Computed values

Within r2SCAN, Au<sub>7</sub>Li (Fm-3m, cubic) is found to have a volume of the unit cell (Z = 4) of 548.8 Å³ and a volume per atom of 17.15 Å³. MnZnO2 (Pmc21) was studied in rigid-ion Morse (force field), where its cell volume V (8 atoms) equals 101.6 Å³. Sr2AgAuPSb (Cm) was studied in r²SCAN+D4, where its unit cell volume equals 614.6 Å³ and its number of formula units Z equals 4. Within PBEsol, Fe7Ru (Im-3m) is found to have a unit cell volume of 182.0 Å³ and a number of formula units Z of 2. Within LDA, OSn (F-43m, cubic) is found to have a unit-cell volume of 152.5 Å³, a number of formula units Z of 4 and a volume per atom of 19.06 Å³. MoNbP3Ta (P3m1, trigonal) was studied in PET-OMat-S (machine-learned potential), where its unit cell volume equals 93.09 Å³ and its number of atoms in the cell equals 6. Pt2Au3 (R-3m) was studied in r2SCAN, where its volume of the unit cell (hexagonal axes, Z = 3) equals 247.7 Å³ and its volume per atom equals 16.51 Å³. Within PBE, K<sub>3</sub>Na (Fm-3m, cubic) is found to have a unit cell volume (16 atoms) of 922.2 Å³. zinc-blende CSi was studied in vdW-DF-cx, where its unit cell volume equals 84.60 Å³, its number of formula units Z equals 4 and its volume per atom equals 10.57 Å³. Within SCAN, cubic perovskite AlBiO<sub>3</sub> is found to have a volume of the unit cell of 52.56 Å³, a number of formula units Z of 1 and a volume per atom of 10.51 Å³. Yb2Pt (Pnma) was studied in r2SCAN, where its cell volume equals 292.4 Å³ and its number of atoms in the cell equals 12. Within PET-OMat-S (machine-learned potential), cubic Cl<sub>3</sub>CsPb (Pm-3m, cubic) is found to have a volume of the unit cell (Z = 1) of 188.6 Å³.